| crystal | symmetry | case | method | remark | result |
|---|---|---|---|---|---|
| Ba3Al4O9 | P-1 | interstitial O | r2SCAN with HSE06 band edges | further charges may be stable | zero phonon line (electron capture at charge 0) 2.73 eV; classical barrier to nonradiative capture (electron capture at charge 0) 0.01 eV |
| HfKS2F | P21/m, no. 11 | nitrogen dopant on a sulfur site (N(S)), Wyck. 2e, frac. coords [0.68, 0.25, 0.97] | r2SCAN with HSE06 band edges | further charges may be stable | zero phonon line (electron capture at charge 0) 2.16 eV; relaxation energy (electron capture at charge 0) 1.01 eV; mean phonon energy (electron capture at charge 0) 27 meV; lower bound on the Huang Rhys factor (electron capture at charge 0) 38.0; classical barrier to nonradiative capture (electron capture at charge 0) 0.32 eV; emission peak if radiative (electron capture at charge 0) 1.14 eV |
| β-CdP2 | P43212 | O on P's site, site 8b at 0.02 0.02 0.63 | r2SCAN with HSE06 band edges | further charges may be stable | zero phonon line (electron capture at charge +1) 1.10 eV; relaxation energy (electron capture at charge +1) 0.77 eV; mean phonon energy (electron capture at charge +1) 7 meV; lower bound on the Huang Rhys factor (electron capture at charge +1) 104.6; classical barrier to nonradiative capture (electron capture at charge +1) 0.03 eV |
| AlK3As2 | P-1, no. 2 | arsenic vacancy defect (v(As)), Wyckoff position 2i (0.13, 0.91, 0.54) | r2SCAN+rVV10 with HSE06 band edges | further charges may be stable | zero phonon line (electron capture at charge +2) 0.59 eV; relaxation energy (electron capture at charge +2) 0.44 eV; mean phonon energy (electron capture at charge +2) 14 meV; lower bound on the Huang Rhys factor (electron capture at charge +2) 31.0; classical barrier to nonradiative capture (electron capture at charge +2) 0.01 eV |